Computed values

phonons at Γ and the response to a field (r²SCAN) gives Ba3Hf2O7 (I4/mmm) a static permittivity entered in the AMSET transport calculation of 30.1 and an effective polar phonon frequency in energy units of 62 meV.
phonons at Γ and the response to a field (r²SCAN+rVV10) gives the lutetium aluminum carbide LuAl3C3 (No. 194) a static permittivity entered in the AMSET transport calculation of 144.3 and an effective polar phonon frequency in energy units of 59 meV.